Calculated properties

| compound | space group | system | functional | remark | result |
|---|---|---|---|---|---|
| RbH$_{2}$Cl$_{3}$ | C2/c | - | r2SCAN | - | theoretical E$_{g}$ 6.20 eV |
| NpSb$_{2}$O$_{6}$ | C2/m | - | HSE06 | - | maximum absolute site-projected moment within Np spheres 0.83 μB |
| ordered Mg$_{0.8}$Zn$_{0.2}$Se | I$\bar{4}$m2 | - | PBEsol | - | E$_{f}$ -1.10 eV atom⁻¹ |
| GaIrTe4 | P2/m | - | r²SCAN+D4 | - | density ρ 8.43 g/cm^3; energy relative to competing phases 85 meV per atom; N(E$_{F}$) 0.42 per eV per atom |
| LuTa4Re3Os2 | R-3m | - | r2SCAN | - | E$_{f}$ -0.45 eV atom⁻¹ |
| C$_{5}$P$_{4}$ | R3c | under 1 GPa pressure | r²SCAN+D3(BJ) | - | change in cell volume -10.24 % |
| Al$_{2}$MgCa$_{2}$Si$_{3}$O$_{12}$ | P$\bar{1}$ | - | r2SCAN | - | electron effective mass m$_{n}$* (density of states) 0.46 m0; 300 K effective density of conduction-band states N$_{C}$ 7.8e+18 per cm³; energy separation between the two lowest conduction bands 1.19 eV; hole effective mass 15 m0; density of states effective mass of holes 15 m0; valence band effective density of states N$_{v}$ at 300 K 1.5e+21 per cm³ |
| C$_{14}$H$_{20}$N$_{2}$O$_{2}$S | P2$_{1}$ | - | r²SCAN+rVV10 | - | electron effective mass m$_{n}$* (density of states) 13 m0; 300 K effective density of conduction-band states N$_{C}$ 1.1e+21 per cm³; energy separation between the two lowest conduction bands 0.00 eV; hole effective mass 6.0 m0; density of states effective mass of holes 4.3 m0; valence band effective density of states N$_{v}$ at 300 K 2.2e+20 per cm³ |
| bismuth niobium oxide Bi$_{3}$NbO$_{7}$ | P$\bar{1}$ | - | r2SCAN | - | electron effective mass m* 1.50 m0 |
| amorphous Al–B–O (28.8 at.% Al, 11.2 at.% B and 60 at.% O) | - | - | r²SCAN with HSE06's shift | a learned potential made the glass | theoretical Tauc band gap 6.158 eV; refractive index (633 nm) 1.621 |
| Zr2FeCo | P4/mmm | - | r2SCAN | - | unscreened Drude ħω_p 4.93 eV; lowest unscreened intraband plasma energy over electric-field directions 4.74 eV; energy of the lowest plasmon mode 16.53 eV; opaque-surface solar absorptance α$_{sol}$ 46 %; visible light transmittance of a 10 nm film 22 %; hyperbolic bandwidth 0.00 eV |
| titanium nickel aluminum antimonide Ti$_{2}$Ni$_{2}$AlSb | I$\bar{4}$2d | hole carriers | HSE06 + SOC | - | Seebeck coefficient at 300 K and a carrier concentration of 1e+18 cm⁻³ 731 μV/K; Seebeck coefficient at 300 K and a carrier concentration of 1e+19 cm⁻³ 533 μV/K; Seebeck coefficient at 300 K and a carrier concentration of 1e+20 cm⁻³ 336 μV/K; Seebeck coefficient at 300 K and a carrier concentration of 1e+21 cm⁻³ 150 μV/K |
| SrCa$_{2}$Pd$_{2}$ intermetallic | P4/mbm | - | WC | - | N(E) within ~0.4 eV of E$_{F}$ 0.441 states/eV per atom |
| magnesium vanadium oxide Mg$_{3}$V$_{2}$O$_{8}$ | Cmce | - | r²SCAN with the gap of HSE06, with independent particles | - | k (film, λ = 193 nm) 0.87; n (film, λ = 193 nm) 2.12 |
| Ba2MgGe2O7 | P-421m | - | r2SCAN | without LO-TO splitting | highest phonon wavenumber at q = 0 (without LO–TO splitting) 845 1/cm |
| As$_{2}$Te$_{2}$S | P$\bar{1}$ | - | r²SCAN + SOC | The undoped crystal's own electrons and holes change the coefficient by 10 μV/K or more up to 10¹⁹ per cm³ at 600 K and up to 10²⁰ at 900 K, and the second set's often at heavier doping and lower temperature too. Those values, of which some even have their sign reversed, hang on the gap, and on giving electrons and holes the same relaxation time. r2SCAN usually makes a gap too narrow. HSE06 gives these bands a gap of 0.74 eV | undoped electrical conductivity over relaxation time at 300 K 0.00063 ×10¹⁸ per Ω m s; undoped electrical conductivity over relaxation time at 600 K 0.12 ×10¹⁸ per Ω m s; undoped electrical conductivity over relaxation time at 900 K 0.91 ×10¹⁸ per Ω m s |
| Au2GeS3 | Cmc21 | - | r²SCAN+rVV10 | - | pressure derivative of the band gap -188 meV/GPa; theoretical band-gap deformation potential dE_g/d ln V 3.87 eV; theoretical logarithmic volume derivative of the minimum direct bandgap 1.44 eV; hydrostatic bulk modulus 20.5 GPa |
| thorium rhenium boride ThReB$_{4}$ | Cmmm | - | HSE06 + SOC | - | undoped conductivity σ along lattice vector a divided by scattering time τ at 300 K 260 ×10¹⁸ per Ω m s; undoped conductivity σ along lattice vector a divided by scattering time τ at 600 K 250 ×10¹⁸ per Ω m s; undoped conductivity σ along lattice vector a divided by scattering time τ at 900 K 250 ×10¹⁸ per Ω m s; undoped electrical conductivity over relaxation time along the b axis at 300 K 130 ×10¹⁸ per Ω m s; undoped electrical conductivity over relaxation time along the b axis at 600 K 130 ×10¹⁸ per Ω m s; undoped electrical conductivity over relaxation time along the b axis at 900 K 130 ×10¹⁸ per Ω m s |
| barium gallium nitride BaGaN | Cm | - | r2SCAN | - | barium 5d density of states at the Fermi energy per eV per barium atom 0.38; gallium 4s density of states at the Fermi energy per eV per gallium atom 0.007; gallium 4p density of states at the Fermi energy per eV per gallium atom 0.42; nitrogen 2p density of states at the Fermi energy per eV per nitrogen atom 0.16 |
| zirconium indium germanide Zr$_{4}$InGe | P4/mcc | - | r2SCAN | - | real relative permittivity (n² − k²) at 633 nm 1.1; imaginary dielectric function ε$_{2}$(633 nm) 18 |
| SrCu$_{2}$Ag$_{3}$ intermetallic | P6/mmm | - | r2SCAN | - | volume-normalised absorption cross-section of a small spherical particle in water over 400–700 nm 38 μm²/μm³; volume-normalised absorption cross-section of a small spherical particle in water over 700–1350 nm 3.3 μm²/μm³ |
| ordered Hf$_{0.5}$Ti$_{0.5}$N | R$\bar{3}$m | (10$\bar{1}$4) face, top layer HfTiN$_{2}$, then HfTiN$_{2}$ | r2SCAN | - | work function Φ 2.35 eV |
| Y2ScInN4 | P4mm | +2% biaxial strain in the (001) plane | r2SCAN | - | cell volume per atom 13.8 Å³ per atom |
| Nb8W2Mo | C2/m | - | r2SCAN | - | niobium 4d density of states at the Fermi energy per eV per niobium atom 0.85; tungsten 5d density of states at the Fermi energy per eV per tungsten atom 0.64; molybdenum 4d density of states at the Fermi energy per eV per molybdenum atom 0.61 |
| rhombohedral Al$_{4}$C$_{3}$ | R$\bar{3}$m | (10$\bar{1}$1) face, top layer Al, then C, Al and C | r2SCAN | - | E$_{surf}$ 1.64 J m-2 |
| AlCuGeSiN$_{4}$ | Pc | - | r²SCAN+rVV10 | - | bulk modulus K 216 GPa |
| A15 Cr$_{3}$Ge | - | - | PBEsol | doubtful: two programs disagree under PBEsol | extinction coefficient κ (λ = 589 nm) 4.460 |
| half-Heusler RuVSb | - | interstitial H, optimal growth conditions for forming the defect | r²SCAN with HSE06 band edges | further charges may be stable | energy of defect formation with the Fermi level at the gap centre 1.26 eV |
| NASICON-type NaHf$_{2}$As$_{3}$O$_{12}$ | - | Na vacancy, optimal growth conditions for forming the defect | r²SCAN with HSE06 band edges | further charges may be stable | defect formation energy of the 0 charge state for E$_{F}$ at the valence band edge 1.80 eV; defect formation energy of the -1 charge state for E$_{F}$ at the valence band edge 3.03 eV |
| CoNi$_{2}$Sn$_{4}$ intermetallic | C2/m | - | r2SCAN | - | ρ × λ (worst axis) 26.4 ×10⁻¹⁶ Ω m² |
| La$_{2}$PtGa$_{3}$ intermetallic | Pmm2 | - | r2SCAN | - | La 5d electron count per atom (filled states) 1.9; centroid of the occupied La 5d PDOS (E$_{F}$ = 0) -2.24 eV; La 4f electron count per atom (filled states) 0.2; centroid of the occupied La 4f PDOS (E$_{F}$ = 0) -1.60 eV; Pt 5d electron count per atom (filled states) 8.9; centroid of the occupied Pt 5d PDOS (E$_{F}$ = 0) -3.37 eV |
| Ba3AsP2 | P-62m | - | r²SCAN+rVV10 | - | VB1–VB2 splitting 0.00 eV |